First-principles data

1. ZnV4GaC2 (P-6m2), same cell size and shape as MgV4GaC2: GGA-PBEsol density of states within about 0.2 eV of the Fermi energy 0.525 states/eV per atom